DFT results

1. InTe (Pm-3m): r²SCAN unit cell volume (2 atoms) 57.46 Å³, volume per atom 28.73 Å³
2. orthorhombic KYGe (No. 62): r²SCAN unit cell volume (Z = 4) 363.4 Å³
3. La2NiO5 (C2/c): r²SCAN unit cell volume 431.4 Å³, number of formula units Z 4
4. trigonal GaScBN₃ (No. 156): GGA-PBE unit cell volume 64.43 Å³, number of atoms in the cell 6, volume per atom 10.74 Å³
5. tetragonal ZrNbV₂Ge₂ (No. 99): HSE unit cell volume (6 atoms) 95.12 Å³
6. cubic Cs₂TlFeF₆ (No. 225): PET-OMat-S (machine-learned potential) unit cell volume 824.2 Å³, number of formula units Z 4, volume per atom 20.60 Å³
7. tetragonal CoCu₂AuIn₂ (No. 115): r²SCAN unit cell volume 96.93 Å³, number of atoms in the cell 6
8. cubic ZrPtSi (No. 216): GGA-PBEsol unit cell volume (Z = 4) 223.2 Å³
9. NbMoS3Se (P3m1): PBE+D3(BJ) unit cell volume 111.2 Å³, number of formula units Z 1
10. fcc platinum: GGA-PBE unit cell volume 62.56 Å³, number of atoms in the cell 4
11. tetragonal TaRhNiCu (No. 119): optB88-vdW unit cell volume 109.0 Å³, number of atoms in the cell 8, volume per atom 13.63 Å³
12. AlB2-type niobium diboride: r²SCAN unit cell volume (Z = 1) 27.69 Å³
13. 2H-niobium ditelluride: r2SCAN+D3(BJ) unit cell volume 163.2 Å³, number of formula units Z 2, volume per atom 27.19 Å³
14. hexagonal ScN (scandium nitride) (No. 187): MACE-MPA-0 (machine-learned potential) unit cell volume (2 atoms) 24.20 Å³
15. tetragonal Y₂AgCu (No. 123): GGA-PBEsol unit cell volume 86.59 Å³, number of formula units Z 1
16. tetragonal Ga₇PSb₆ (No. 119): r²SCAN unit cell volume 769.8 Å³, number of formula units Z 2
17. cassiterite (tin dioxide): rigid-ion Morse (force field) unit cell volume (Z = 2) 71.80 Å³
18. TiSiC2 (R3m): r2SCAN+D3(BJ)-ATM unit cell volume (hexagonal axes) 139.4 Å³, number of formula units Z 3, volume per atom 11.62 Å³
19. Cu2GaAl3 (P-4m2): GGA-PBEsol unit cell volume 93.52 Å³, number of atoms in the cell 6
20. orthorhombic TiAl (titanium aluminide) (No. 62): GGA-PBEsol unit cell volume (Z = 4) 126.7 Å³
21. monoclinic LaScO₃ (lanthanum scandate) (No. 10): SevenNet-0 (machine-learned potential) unit cell volume 143.4 Å³, number of atoms in the cell 10
22. tetragonal CoZnGa₂ (No. 136): r2SCAN+rVV10 unit cell volume (16 atoms) 238.1 Å³
23. monoclinic Hf₇TiMo₆ (No. 6): PET-MAD-S 1.6 (machine-learned potential) unit cell volume 253.4 Å³, number of atoms in the cell 14, volume per atom 18.10 Å³
24. ZB indium phosphide: r²SCAN unit cell volume 206.1 Å³, number of formula units Z 4
25. Ga2Se5 (C2/m): r2SCAN+D4 unit cell volume 351.7 Å³, number of atoms in the cell 14
26. orthorhombic Se₂MoO₉ (No. 65): GGA-PBE unit cell volume (Z = 2) 325.6 Å³, volume per atom 13.56 Å³
27. monoclinic Y₂Ir₂AlGa₂ (No. 8): GGA-PBEsol unit cell volume (14 atoms) 259.2 Å³
28. orthorhombic Sr₃SiO (No. 74): r²SCAN unit cell volume (Z = 4) 514.0 Å³, volume per atom 25.70 Å³
29. orthorhombic USc₂RhC₄ (No. 71): r²SCAN unit cell volume (Z = 2) 198.7 Å³
30. orthorhombic MgAl₂Te₄ (No. 40): GGA-PBEsol unit cell volume (Z = 4) 892.3 Å³
31. tetragonal Hf₃MoN₄ (No. 139): GGA-PBEsol unit cell volume (Z = 2) 176.8 Å³
32. tetragonal MgAl₂Se₄ (No. 121): HSE unit cell volume 353.8 Å³, number of formula units Z 2, volume per atom 25.27 Å³